Calculated properties

MgO5Sn2 (Cmcm), T = 300 K by r²SCAN => median free path (heat carriers) 100 nm, median speed (heat carriers) 3.3 km/s, median lifetime (heat carriers) 26 ps
MgO5SiSn (C2/c) by r²SCAN => field gradient Vzz (Si) -1.41 ×10²¹ V/m², field gradient's asymmetry (Si) 0.60
CoCrF6Tl (Cm) by r2SCAN+U => field gradient Vzz (Co) 9.26 ×10²¹ V/m², field gradient's asymmetry (Co) 0.44, quadrupole coupling size (Co) 94.0 MHz, highest NQR line (Co) 19.8 MHz
Mg3SeTe2 (Cc), magnesium self-interstitial by r2SCAN+rVV10 with HSE06 band edges (remark: further charges may be stable) => transition level above valence band (+2/+1) 2.52 eV, transition level below conduction band (+2/+1) 0.69 eV, transition level above valence band (+1/0) 2.82 eV, transition level below conduction band (+1/0) 0.38 eV
O2TeY2 (I4/mmm), biaxial ε∥ = -1%, (110) plane by DD-PBE0 => calculated smallest direct gap 3.164 eV
CoZn3 (P6_3/mmc) by r²SCAN => magnetic moment 0.00 μB per atom
Sn2RuSe6 (Pm) by r2SCAN+rVV10 => density 6.44 g/cm³, energy above competing phases 36 meV/atom, cohesive energy 3.76 eV/atom
CoOsZr2 (R-3m), biaxial ε∥ = +1.5%, (110) plane by GGA-PBEsol (remark: not the ground state) => lattice constant c 11.04 Å, density 10.71 g/cm³, mean distance to the nearest neighbour 2.756 Å, shortest distance from Os to its first shell of neighbours 2.765 Å, longest distance from Os to its first shell of neighbours 2.816 Å, strain normal to the (110) plane -1.544 %
CO3Sr (R3m), uniaxial [1-100] strain of +2%, laterally clamped by HSE06 => lowest optical phonon at the zone centre (negative if imaginary) 66.79 cm⁻¹
interstitial fluorine segregated at the NiSi2(001)/Si(001) interface, 1.69 x 10^14 cm^-2 by HSE06 (remark: another sort of site lies lower; an idealized interface; the same calculation in r2SCAN failed its lab check) => energy relative to the main interface site (as an interstitial, in the interior of Si) 1.12 eV, energy relative to the main interface site (as an interstitial, in the interface) 0.00 eV, energy relative to the main interface site (as an interstitial, in the interior of NiSi2) 2.26 eV
C14H8Se2 (P2_1/c) by r2SCAN+rVV10 => electron effective mass 2.14 electron masses
Ir(001) on OsB2(110) (ruthenium diboride structure) by r2SCAN+rVV10 => work of separation 5.06 J/m², work of adhesion (at most twice the metal's surface energy) 5.06 J/m², contact angle 65 degrees, spacing 1.81 Å